Simulation summary

C20H22N2O10S2Zn (C2/m) / r²SCAN+rVV10 / field gradient Vzz (N) -6.81 ×10²¹ V/m² / field gradient's asymmetry (N) 0.19 / quadrupole coupling size (N) 3.37 MHz / highest NQR line (N) 2.69 MHz / field gradient Vzz (Zn) -5.77 ×10²¹ V/m² / field gradient's asymmetry (Zn) 0.13
Sr4PdIn (C2/c) / r²SCAN / field gradient Vzz (Pd) -5.11 ×10²¹ V/m² / field gradient's asymmetry (Pd) 0.73 / quadrupole coupling size (Pd) 81.5 MHz / highest NQR line (Pd) 22.6 MHz / field gradient Vzz (In) 11.0 ×10²¹ V/m² / field gradient's asymmetry (In) 0.35
MgNi5Al4 (P4/mmm) / r²SCAN / field gradient Vzz (Mg) -0.39 ×10²¹ V/m² / field gradient's asymmetry (Mg) 0.00 / quadrupole coupling size (Mg) 1.87 MHz / highest NQR line (Mg) 0.560 MHz
TaRhAu (Imm2) / r²SCAN / field gradient Vzz (Rh) -7.02 ×10²¹ V/m² / field gradient's asymmetry (Rh) 0.40